When K3Tl3CdF8 in R-3m is calculated with r²SCAN, the density-of-states mass of conduction electrons is 0.92 m_e, the effective density of states in the conduction band at 300 K is 2.2e+19 cm⁻³, the energy separation to the next conduction band is 0.10 eV, the effective mass of holes is 13 m_e, the m_h* (DOS) is 11 m_e and the effective density of states at the valence band edge at 300 K is 9.6e+20 cm⁻³. We ran r2SCAN+rVV10 on C3H14FInN2O6P2 in P-1 and found that its density-of-states mass of conduction electrons is 2.8 m_e, its effective density of states in the conduction band at 300 K is 1.1e+20 cm⁻³, its energy separation to the next conduction band is 0.12 eV, its effective mass of holes is 17 m_e, its m_h* (DOS) is 13 m_e and its effective density of states at the valence band edge at 300 K is 1.2e+21 cm⁻³. We ran r2SCAN+U on CoPO4 in Pna2_1 and found that its density-of-states mass of conduction electrons is 10 m_e, its effective density of states in the conduction band at 300 K is 8.4e+20 cm⁻³, its energy difference from the first conduction band to the next with the same spin is 0.00 eV, its effective mass of holes is 18 m_e, its m_h* (DOS) is 19 m_e and its effective density of states at the valence band edge at 300 K is 2.1e+21 cm⁻³. We ran r²SCAN on Bi2MgMnS4Cl2 in C2/m and found that its density-of-states mass of conduction electrons is 0.73 m_e, its effective density of states in the conduction band at 300 K is 1.6e+19 cm⁻³, its energy difference from the first conduction band to the next with the same spin is 0.40 eV, its effective mass of holes is 0.92 m_e, its m_h* (DOS) is 3.3 m_e and its effective density of states at the valence band edge at 300 K is 1.5e+20 cm⁻³. We ran r²SCAN on TlRhF4 in C2/c and found that its density-of-states mass of conduction electrons is 3.7 m_e, its effective density of states in the conduction band at 300 K is 1.8e+20 cm⁻³, its energy separation to the next conduction band is 0.73 eV, its effective mass of holes is 2.8 m_e, its m_h* (DOS) is 6.2 m_e and its effective density of states at the valence band edge at 300 K is 3.9e+20 cm⁻³. We ran r2SCAN+rVV10 on PaOCl in R-3m and found that its density-of-states mass of conduction electrons is 5.7 m_e, its effective density of states in the conduction band at 300 K is 3.4e+20 cm⁻³, its energy difference from the first conduction band to the next with the same spin is 0.05 eV, its effective mass of holes is 9.5 m_e, its m_h* (DOS) is 7.0 m_e and its effective density of states at the valence band edge at 300 K is 4.6e+20 cm⁻³. When VCr3Na4Se8 in R-3m is calculated with r²SCAN, the density-of-states mass of conduction electrons is 1.2 m_e, the effective density of states in the conduction band at 300 K is 3.1e+19 cm⁻³, the energy difference from the first conduction band to the next with the same spin is 1.17 eV, the energy separation to the opposite-spin conduction band minimum is 1.10 eV, the effective mass of holes is 3.3 m_e and the m_h* (DOS) is 3.1 m_e. We ran r2SCAN+rVV10 on C9H11N3O2 in P-1 and found that its density-of-states mass of conduction electrons is 11 m_e, its effective density of states in the conduction band at 300 K is 8.8e+20 cm⁻³, its energy separation to the next conduction band is 0.07 eV, its effective mass of holes is 11 m_e, its m_h* (DOS) is 7.2 m_e and its effective density of states at the valence band edge at 300 K is 4.9e+20 cm⁻³. When Au2Cs4O in C2/m is calculated with r²SCAN, the density-of-states mass of conduction electrons is 0.56 m_e, the effective density of states in the conduction band at 300 K is 1e+19 cm⁻³, the energy separation to the next conduction band is 0.82 eV, the effective mass of holes is 5.1 m_e, the m_h* (DOS) is 9.5 m_e and the effective density of states at the valence band edge at 300 K is 7.3e+20 cm⁻³. When tetragonal Na3SbS4 is calculated with r²SCAN, the density-of-states mass of conduction electrons is 1.0 m_e, the effective density of states in the conduction band at 300 K is 2.5e+19 cm⁻³, the energy separation to the next conduction band is 0.07 eV, the effective mass of holes is 1.6 m_e, the m_h* (DOS) is 2.5 m_e and the effective density of states at the valence band edge at 300 K is 1e+20 cm⁻³. When Au3LiCs2F12 in R-3 is calculated with r²SCAN, the density-of-states mass of conduction electrons is 21 m_e, the effective density of states in the conduction band at 300 K is 2.3e+21 cm⁻³, the energy separation to the next conduction band is 0.00 eV, the effective mass of holes is 4.6 m_e, the m_h* (DOS) is 11 m_e and the effective density of states at the valence band edge at 300 K is 8.6e+20 cm⁻³. When BaAuCmSe3 in Cmcm is calculated with r2SCAN+rVV10, the density-of-states mass of conduction electrons is 1.5 m_e, the effective density of states in the conduction band at 300 K is 4.5e+19 cm⁻³, the energy difference from the first conduction band to the next with the same spin is 0.00 eV, the effective mass of holes is 0.69 m_e, the m_h* (DOS) is 0.78 m_e and the effective density of states at the valence band edge at 300 K is 1.7e+19 cm⁻³. We ran r²SCAN on Cu5O10P2 in P-1 and found that its density-of-states mass of conduction electrons is 11 m_e, its effective density of states in the conduction band at 300 K is 9e+20 cm⁻³, its energy difference from the first conduction band to the next with the same spin is 0.17 eV, its effective mass of holes is 5.5 m_e, its m_h* (DOS) is 6.3 m_e and its effective density of states at the valence band edge at 300 K is 3.9e+20 cm⁻³. When ordered Rb0.5Li0.5Br in Cmcm is calculated with r2SCAN+rVV10, the density-of-states mass of conduction electrons is 0.38 m_e, the effective density of states in the conduction band at 300 K is 5.9e+18 cm⁻³, the energy separation to the next conduction band is 1.54 eV, the effective mass of holes is 1.4 m_e, the m_h* (DOS) is 6.1 m_e and the effective density of states at the valence band edge at 300 K is 3.8e+20 cm⁻³. When KV(SO4)2 in C2/m is calculated with r2SCAN+U, the density-of-states mass of conduction electrons is 11 m_e, the effective density of states in the conduction band at 300 K is 9.1e+20 cm⁻³, the energy difference from the first conduction band to the next with the same spin is 1.26 eV, the effective mass of holes is 7.7 m_e, the m_h* (DOS) is 9.0 m_e and the effective density of states at the valence band edge at 300 K is 6.8e+20 cm⁻³. We ran r²SCAN on half-Heusler ScNiSb in F-43m and found that its density-of-states mass of conduction electrons is 2.6 m_e, its effective density of states in the conduction band at 300 K is 1.1e+20 cm⁻³, its energy separation to the next conduction band is 1.49 eV, its effective mass of holes is 0.42 m_e, its m_h* (DOS) is 1.4 m_e and its effective density of states at the valence band edge at 300 K is 4e+19 cm⁻³. When CuAlGeTe4 in I-4 is calculated with r2SCAN+rVV10, the density-of-states mass of conduction electrons is 0.41 m_e, the effective density of states in the conduction band at 300 K is 6.6e+18 cm⁻³, the energy separation to the next conduction band is 1.36 eV, the effective mass of holes is 0.42 m_e, the m_h* (DOS) is 1.1 m_e and the effective density of states at the valence band edge at 300 K is 2.9e+19 cm⁻³. When InLaTeO6 in P312 is calculated with r²SCAN, the density-of-states mass of conduction electrons is 0.52 m_e, the effective density of states in the conduction band at 300 K is 9.5e+18 cm⁻³, the energy separation to the next conduction band is 1.72 eV, the effective mass of holes is 4.8 m_e, the m_h* (DOS) is 12 m_e and the effective density of states at the valence band edge at 300 K is 1.1e+21 cm⁻³. When MnCa3O4 in C2/m is calculated with r2SCAN+U, the density-of-states mass of conduction electrons is 1.4 m_e, the effective density of states in the conduction band at 300 K is 4.1e+19 cm⁻³, the energy difference from the first conduction band to the next with the same spin is 0.41 eV, the effective mass of holes is 8.4 m_e, the m_h* (DOS) is 14 m_e and the effective density of states at the valence band edge at 300 K is 1.3e+21 cm⁻³. We ran r²SCAN on Cs3B12H12I in R-3m and found that its density-of-states mass of conduction electrons is 0.43 m_e, its effective density of states in the conduction band at 300 K is 7e+18 cm⁻³, its energy separation to the next conduction band is 0.33 eV, its effective mass of holes is 1.8 m_e, its m_h* (DOS) is 11 m_e and its effective density of states at the valence band edge at 300 K is 9.1e+20 cm⁻³. When SnNaKF6 in Pna2_1 is calculated with r²SCAN, the density-of-states mass of conduction electrons is 0.72 m_e, the effective density of states in the conduction band at 300 K is 1.5e+19 cm⁻³, the energy separation to the next conduction band is 0.62 eV, the m_h* (DOS) is 34 m_e, the effective density of states at the valence band edge at 300 K is 5e+21 cm⁻³ and the valence-band separation E_v1 − E_v2 is 0.00 eV. We ran r2SCAN+rVV10 on In2BaP2 in P2_1/m and found that its density-of-states mass of conduction electrons is 0.52 m_e, its effective density of states in the conduction band at 300 K is 9.3e+18 cm⁻³, its energy separation to the next conduction band is 0.28 eV, its effective mass of holes is 0.68 m_e, its m_h* (DOS) is 0.94 m_e and its effective density of states at the valence band edge at 300 K is 2.3e+19 cm⁻³. When AlGaBaTe4 in P4/nbm is calculated with r2SCAN+rVV10, the density-of-states mass of conduction electrons is 0.28 m_e, the effective density of states in the conduction band at 300 K is 3.6e+18 cm⁻³, the energy separation to the next conduction band is 1.59 eV, the effective mass of holes is 0.80 m_e, the m_h* (DOS) is 2.8 m_e and the effective density of states at the valence band edge at 300 K is 1.2e+20 cm⁻³. When HfCu2Ca2S5 in C2/m is calculated with r²SCAN, the density-of-states mass of conduction electrons is 0.67 m_e, the effective density of states in the conduction band at 300 K is 1.4e+19 cm⁻³, the energy separation to the next conduction band is 1.66 eV, the effective mass of holes is 0.91 m_e, the m_h* (DOS) is 1.1 m_e and the effective density of states at the valence band edge at 300 K is 3e+19 cm⁻³.